Calculated properties

(101)-oriented In3 Pd1 Sr1 surface in #62
functional: r2SCAN
surface formation energy: 0.72 J/m^2

Ac1 S3 Sb1 in #11
functional: r2SCAN+rVV10
convex hull distance ΔE_hull: 0.0 meV/atom
cohesive energy of the solid: 4.63 eV/atom
crystal density: 5.72 g/cm3
formation enthalpy with spin-orbit coupling: -1.452 eV/atom

Br1 Lu1 O1 in #129
functional: r2SCAN+rVV10
heat of formation: -3.18 eV/atom

Mg5 Pb3 S4 Se2 Te2 in #107
functional: r2SCAN
crystal density: 5.465 g/cm3
average nearest-neighbor distance ⟨dNN⟩: 2.751 angstrom
unit-cell parameter a: 5.859 angstrom
c: 22.74 angstrom
mean nearest-neighbour (NN) distance of lead for a coordination number of 6: 2.918 angstrom
mean nearest-neighbour (NN) distance of magnesium for a coordination number of 6: 2.895 angstrom

K4TlF5 in I4/m
functional: r2SCAN + SOC
SOC-induced valence-band spin splitting: 0.00 meV
spin-splitting parameter α of the valence band: 0.00 eV Å
spin-splitting energy ΔE (CB): 0.00 meV
conduction-band spin-splitting coefficient α: 0.00 eV Å

C3 Hf2 Ti1 in #62
functional: r2SCAN
C_abs/V of a small sphere in water (400–700 nm): 14 μm²/μm³
C_abs/V of a small sphere in water (700–1350 nm): 6.5 μm²/μm³

Sr2ScNbO6 in Fm-3m
functional: HSE06+BSE
lowest direct exciton binding energy: 0.521 eV
refractive index at 589 nm including excitonic effects: 2.274

YRu2Ge2 in I4/mmm, (001) surface, ending in half a plane of Y over Ge
functional: r2SCAN
work function φ: 2.61 eV

Ag1 Ca1 Cu1 in #187
functional: r2SCAN
unsigned quadrupole coupling constant (QCC) of Cu: 20.3 MHz
highest-frequency Cu NQR line: 10.1 MHz
main component Vzz of the EFG tensor at Ag: 7.87 ×10²¹ V/m²
η of the EFG at Ag: 0.00

B1 Be2 F2 K1 O3 in #155
functional: r2SCAN
number of 2p electrons per fluorine atom in filled states: 5.7
VBM-referenced center of mass of the occupied F 2p partial DOS: -1.74 eV

rhombohedral ZnSnF6(01-12)/trigonal SiO2(10-10)
functional: r2SCAN+rVV10
shortest nearest-neighbour distance across the interface: 1.60 angstrom

Cs1 Ge1 Rb1 Te3 in #12
functional: r2SCAN+rVV10
main component Vzz of the EFG tensor at Cs: 5.88 ×10²¹ V/m²
η of the EFG at Cs: 0.11
unsigned quadrupole coupling constant (QCC) of Cs: 0.487 MHz
highest-frequency Cs NQR line: 0.104 MHz
main component Vzz of the EFG tensor at Rb: 1.95 ×10²¹ V/m²
η of the EFG at Rb: 0.08

Ir1 Ni2 Sn4 in #12
functional: r2SCAN
unscreened Drude ħω_p: 4.87 eV
lowest principal unscreened plasma frequency: 3.38 eV
energy of the lowest-lying plasmon: 15.50 eV
solar absorptance of an opaque sample: 44 %
VLT (10 nm film): 25 %
width of the energy range where the principal components of Re ε differ in sign: 0.00 eV

Rb3Au3As2 in R-3m
functional: r2SCAN+rVV10
heat of formation: -0.55 eV/atom

PdPtSi2 in P21/m
functional: r2SCAN
N(EF) with SOC: 0.24 per eV per atom

ZnCoSnO4 in Imma, at 600 K
functional: r2SCAN+U
100 × F_cubic/F_harmonic at classical thermal displacements: 23
percent 4-phonon contribution to τ⁻¹ of heat-carrying phonons: 9
percentage contribution of tunneling to thermal conductivity: 6

ordered AlP0.8As0.2 in #160, constrained to the Ga5P4As lattice
functional: HSE06
calculated lowest direct band-gap energy E_dir: 3.122 eV

Al1 Co2 Sc1 in #123
functional: r2SCAN
calculated energy band gap: 0.00 eV

Ag1 Bi2 O4 in #130
functional: r2SCAN
rms atomic displacement of silver per Cartesian direction at 0 K: 0.037 angstrom
rms atomic displacement of bismuth per Cartesian direction at 0 K: 0.034 angstrom
rms atomic displacement of oxygen per Cartesian direction at 0 K: 0.061 angstrom

S2 Sb2 Se1 in #62
functional: r2SCAN+rVV10
net magnetic moment μ: 0.00 μ_B/atom

Hf3 N4 in #12
functional: HSE06
calculated direct band gap: 1.93 eV
calculated band gap with SOC: 1.89 eV
calculated direct band gap with SOC: 1.94 eV
experiment: Hf3 N4 (cubic (c-Hf3 N4), I-43d): band gap = 1.8 eV; Hf3 N4 (cubic Th3P4 type, I-43d): band gap = 1.8 eV (nearly direct; spectroscopy combined with theory, soft X-ray spectroscopy)

Cu2 Ge1 Hg1 Se3 Te1 in #8, uniaxial [010] strain of +2.4%
functional: PBEsol
atomic volume: 24.3 Å3/atom

Heusler Co2HfSn in Fm-3m
functional: r2SCAN
magnetic moment at the Co site: 1.23 μB
magnetic moment at the Hf site: -0.15 μB

Al1 Ti1 Zn1 in #187, constrained to the TiZnGa lattice
functional: r2SCAN
lowest zone-center optical phonon frequency (negative if imaginary): 106.6 1/cm
phonon resistivity ρph perpendicular to c at T = 300 K: 49.51 μΩ cm
300 K lattice-scattering resistivity along c: 14.18 μΩ cm
λep: 0.249
electron mean free path at 300 K: 7.914 nm